DFT (r2SCAN) gives Ca3HfZr2N6 (space group C2/m) a mean Bader basin volume (Ca) of 11.6 Å³, a mean Bader basin volume (Hf) of 10.8 Å³, a mean Bader basin volume (Zr) of 10.9 Å³ and a mean Bader basin volume (N) of 15.1 Å³.
DFT (r2SCAN) gives MgCu3 (space group I4/mmm) a mean Bader basin volume (Mg) of 5.2 Å³ and a mean Bader basin volume (Cu) of 15.5 Å³.
DFT (r2SCAN) gives CaPdAs (space group P63/mmc) a mean Bader basin volume (Ca) of 13.9 Å³, a mean Bader basin volume (Pd) of 23.9 Å³ and a mean Bader basin volume (As) of 26.3 Å³.
DFT (r2SCAN) predicts that KCuF4 (space group P21/c) has a mean Bader basin volume (K) of 18.9 Å³, a mean Bader basin volume (Cu) of 7.9 Å³ and a mean Bader basin volume (F) of 14.8 Å³.
DFT (r2SCAN) gives Ca3Ni2Cu2Sb4 (space group P-3m1) a mean Bader basin volume (Ca) of 14.5 Å³, a mean Bader basin volume (Ni) of 17.5 Å³, a mean Bader basin volume (Cu) of 19.1 Å³ and a mean Bader basin volume (Sb) of 33.5 Å³.
DFT (r2SCAN) gives Ca2PmTaO6 (space group Pc) a mean Bader basin volume (Ca) of 11.6 Å³, a mean Bader basin volume (Pm) of 15.9 Å³, a mean Bader basin volume (Ta) of 8.9 Å³ and a mean Bader basin volume (O) of 14.2 Å³.
r2SCAN+U predicts that Li4MnTiO6 (space group C2) has a mean Bader basin volume (Li) of 2.9 Å³, a mean Bader basin volume (Mn) of 6.5 Å³, a mean Bader basin volume (Ti) of 6.6 Å³ and a mean Bader basin volume (O) of 13.0 Å³.
DFT (r2SCAN) gives Fe4Co2SnSi (space group P-4m2) a mean Bader basin volume (Fe) of 11.2 Å³, a mean Bader basin volume (Co) of 11.8 Å³, a mean Bader basin volume (Sn) of 15.9 Å³ and a mean Bader basin volume (Si) of 12.5 Å³.
DFT (r2SCAN) predicts that BaAu11Si (space group C2/m) has a mean Bader basin volume (Ba) of 23.7 Å³, a mean Bader basin volume (Au) of 19.8 Å³ and a mean Bader basin volume (Si) of 12.0 Å³.
DFT (r2SCAN) gives Nd3AgSiS7 (space group P63) a mean Bader basin volume (Ag) of 17.5 Å³, a mean Bader basin volume (Nd) of 18.9 Å³, a mean Bader basin volume (Si) of 5.4 Å³ and a mean Bader basin volume (S) of 26.6 Å³.
r2SCAN+U predicts that Mg4Co5Te3O18 (space group C2/c) has a mean Bader basin volume (Mg) of 5.0 Å³, a mean Bader basin volume (Co) of 9.8 Å³, a mean Bader basin volume (Te) of 8.4 Å³ and a mean Bader basin volume (O) of 13.6 Å³.
DFT (r2SCAN) gives Sm(SO4)(OH) (space group P21/c) a mean Bader basin volume (Sm) of 14.8 Å³, a mean Bader basin volume (H) of 2.3 Å³, a mean Bader basin volume (S) of 3.3 Å³ and a mean Bader basin volume (O) of 13.7 Å³.
DFT (r2SCAN) gives Mg7Sn (space group P-6m2) a mean Bader basin volume (Mg) of 13.1 Å³ and a mean Bader basin volume (Sn) of 54.3 Å³.
DFT (r2SCAN) gives V12PtSn3 (space group Pmmm) a mean Bader basin volume (V) of 12.5 Å³, a mean Bader basin volume (Pt) of 23.4 Å³ and a mean Bader basin volume (Sn) of 22.4 Å³.
DFT (r2SCAN) predicts that NiRh3Ir (space group P-1) has a mean Bader basin volume (Ni) of 10.4 Å³, a mean Bader basin volume (Rh) of 13.6 Å³ and a mean Bader basin volume (Ir) of 15.2 Å³.
r2SCAN+U gives Ni5P6TeO24 (space group R3) a mean Bader basin volume (Ni) of 8.9 Å³, a mean Bader basin volume (P) of 2.9 Å³, a mean Bader basin volume (Te) of 8.5 Å³ and a mean Bader basin volume (O) of 14.7 Å³.
DFT (r2SCAN) predicts that Sc4Mg3Sn (space group R-3m) has a mean Bader basin volume (Sc) of 16.5 Å³, a mean Bader basin volume (Mg) of 23.1 Å³ and a mean Bader basin volume (Sn) of 45.8 Å³.
DFT (r2SCAN) predicts that D022 NbAl3 has a mean Bader basin volume (Nb) of 20.9 Å³ and a mean Bader basin volume (Al) of 14.1 Å³.
r2SCAN+rVV10 gives BaPdAuSb2 (space group P21/m) a mean Bader basin volume (Ba) of 26.0 Å³, a mean Bader basin volume (Pd) of 22.3 Å³, a mean Bader basin volume (Au) of 24.8 Å³ and a mean Bader basin volume (Sb) of 26.0 Å³.
r2SCAN+U predicts that BaSrNbWO6 (space group F-43m) has a mean Bader basin volume (Ba) of 21.1 Å³, a mean Bader basin volume (Sr) of 16.9 Å³, a mean Bader basin volume (Nb) of 8.9 Å³, a mean Bader basin volume (W) of 12.0 Å³ and a mean Bader basin volume (O) of 12.8 Å³.
r2SCAN+U gives cubic CaMn7O12 a mean Bader basin volume (Ca) of 11.2 Å³, a mean Bader basin volume (Mn) of 7.9 Å³ and a mean Bader basin volume (O) of 11.3 Å³.
DFT (r2SCAN) gives K2AcRhO5 (space group Immm) a mean Bader basin volume (K) of 18.8 Å³, a mean Bader basin volume (Rh) of 9.8 Å³, a mean Bader basin volume (Ac) of 22.0 Å³ and a mean Bader basin volume (O) of 13.7 Å³.
r2SCAN+rVV10 predicts that Na4Y3ScTe8 (space group R-3m) has a mean Bader basin volume (Na) of 10.0 Å³, a mean Bader basin volume (Y) of 16.3 Å³, a mean Bader basin volume (Sc) of 12.2 Å³ and a mean Bader basin volume (Te) of 48.3 Å³.
DFT (r2SCAN) gives Hg2W2O7 (space group P2/c) a mean Bader basin volume (Hg) of 24.9 Å³, a mean Bader basin volume (W) of 9.1 Å³ and a mean Bader basin volume (O) of 14.1 Å³.